compound & space group & functional & remark & magnetic moment [μB/formula unit] \\
\hline
HfTiSi & P-62m, No. 189 & r²SCAN & - & 0.00 \\
Nb6Mo3O18(SeO3)4(SeO4)2 & Cm, No. 8 & HSE06+D3 & - & 0.00 \\
Th2Co3Au & P-6m2, No. 187 & GGA-PBEsol & another spin order may be lower & 0.73 \\
Ti4NbC4N & R-3m & r²SCAN & - & 0.00 \\
Ge2Nb2N5 & P-3m1, No. 164 & r²SCAN & - & 0.00 \\
Cs2KNaTe2 & Cmcm, No. 63 & r²SCAN & - & 0.00 \\
Fe7SnN2 & P4/mmm, No. 123 & r²SCAN & - & 17.92 \\
FeIr2Rh & I4/mmm, No. 139 & HSE & - & 3.87 \\
Pt3P2S8 & P-3m1 & r²SCAN+rVV10 & - & 0.00 \\
Mn2PtPd & Pmmm & AM05 & not the ground state & 8.67 \\
Co5Sn11Ru3Te13 & P-1, No. 2 & r²SCAN & - & 0.00 \\
neptunyl fluoride & R-3m, No. 166 & mBEEF & other calculations of this phase find no net moment & 1.0 \\